1. TaSi₂(101̄0) [P6₄22] on top of RbNdSe₂(101̄4) [R3̄m]: r²SCAN+rVV10 with HSE06 band edges (remark: this method failed a lab check: a barrier's change between two metals on one substrate; 4f levels left out) φBn 0.76 eV, φBp 1.75 eV